First-principles data

compound & space group & functional & remark & result \\
\hline
Tl3Pu2HfS6 & C2/m & r²SCAN+rVV10 & - & ω$_{p}$ 0.74 eV; RMS Fermi velocity 1.02 ×10⁵ m/s; figure of merit ρ$_{0λ}$ 100 ×10⁻¹⁶ Ω m²; smallest intraband plasma frequency 0.34 eV; Drude plasma energy (maximum over directions) 1.09 eV; best-axis ρλ 49.1 ×10⁻¹⁶ Ω m² \\
PtBaTeO$_{6}$ & P312, #149 & r2SCAN meta-GGA & signs depend on the cell's orientation & electro-optic coefficient r$_{22}$ -0.39 pm/V; electro-optic coefficient r$_{41}$ -0.17 pm/V \\
Ag$_{2}$Sc & Cmcm, #63 & r2SCAN meta-GGA & - & volume-specific absorption cross-section σ$_{abs}$/V of a small sphere in H₂O (400–700 nm) 26 μm²/μm³; volume-specific absorption cross-section σ$_{abs}$/V of a small sphere in H₂O (700–1350 nm) 7.1 μm²/μm³ \\
BiSn$_{2}$Ca$_{2}$ & P4/mbm, #127 & r²SCAN+rVV10 & - & elastic shear modulus 16.8 GPa; Young's modulus E 44.9 GPa; Poisson's coefficient ν 0.33; mass density 5.86 g/cm3; bulk modulus B 44.9 GPa; A$_{U}$ 3.4 \\